lithium bismuth cobalt fluoride (LiBiCoF6) (P-31c) by r2SCAN+U shifted to the HSE06 gap => long-wavelength index of refraction 1.64, electronic contribution to the dielectric constant 2.67, refractive index at 589 nm 1.66, long-wavelength refractive-index anisotropy 0.006, Δn at 589 nm 0.007, Abbe number Vd 43
KHfS2F (P2_1/m), N atom occupying a S lattice site, site 2e, (x, y, z) = (0.68, 0.25, 0.97), μ limit with the lowest defect E_form by r2SCAN with HSE06 band edges (remark: further charges may be stable) => formation energy at the VBM for charge state 0 2.16 eV, formation energy at the VBM for charge state -1 2.75 eV
Pd-Ga compound PdGa5 (I4/mcm), (101) face, top layer half a plane of Ga, then Ga by r2SCAN => work function Φ 4.24 eV
barium strontium palladium phosphide (BaSrPd3P3) (Immm) by r2SCAN => Fermi-level density of states 0.29 per eV per atom
mercury cadmium selenide (HgCdSe2) (R3m) by PET-OMat-S (machine-learned potential) => lowest Γ-point phonon frequency excluding acoustic modes (imaginary reported as negative) 20.50 1/cm
Y2Pt4AuGe3 (P-4m2) by r2SCAN => shortest Pt–Ge distance 2.37 Å, shortest Pt–Au distance 2.74 Å, shortest Y–Pt distance 3.01 Å
Tm-Pd-Al compound TmPdAl (Pnma) by r2SCAN => interband ε2 at 0.5 eV 48, interband ε2 at 0.75 eV 37, interband ε2 at 1 eV 36, interband ε2 at 1.25 eV 36, interband ε2 at 1.5 eV 29, interband ε2 at 2 eV 18
TaTiWSi6 (Fmm2) by PET-MAD-S 1.6 (machine-learned potential) => arithmetic mean of the Voigt and Reuss shear moduli 132.5 GPa, Young's modulus E in the Hill approximation 311.3 GPa, ν_VRH 0.174, isotropic aggregate VP 6.587 km s⁻¹, polycrystalline shear wave velocity 4.136 km s⁻¹, elastic Debye temperature θD 564.7 K
La-Zn-Ga-Al compound LaZnGaAl2 (I-4m2) by r2SCAN => Fermi-level density of states 0.22 per eV per atom
Zr3NbSi2C2 (P3m1) by PBEsol => lowest Γ-point phonon frequency excluding acoustic modes (imaginary reported as negative) 89.85 1/cm, basal-plane ρe-ph at 300 K 40.78 μΩ cm, phonon-induced electrical resistivity in the c direction at 300 K 59.96 μΩ cm, EPC constant λ 0.682, electronic mean free path ℓ at 300 K 3.543 nm
Sc4Pd4AgAu3 (Imm2) by PBEsol => mean atomic volume 17.1 Å³ per atom
Sr2Zr3O8 (C2/m), La on Sr's site, in the growth that favours it most by r2SCAN with HSE06 band edges (remark: further charges may be stable) => formation energy at the VBM for charge state +1 -4.65 eV, formation energy at the VBM for charge state 0 0.21 eV
ZrSiTe4 (Cmc2_1) by r2SCAN+rVV10 => single-crystal elastic constant C11 94.1 GPa, single-crystal elastic constant C12 13.8 GPa, single-crystal elastic constant C13 14.3 GPa, single-crystal elastic constant C22 32.0 GPa, single-crystal elastic constant C23 16.2 GPa, single-crystal elastic constant C33 80.1 GPa
Rb2Zn3S4 (Ibam), neutral Zn vacancy by r2SCAN => vacancy-induced change in total magnetic moment 0.00 Bohr magnetons
ScPdAuAl (F-43m) by r2SCAN => bulk modulus 135 GPa
Sr4CdF10 (I4/m) by r2SCAN => electron band mass 0.67 m_0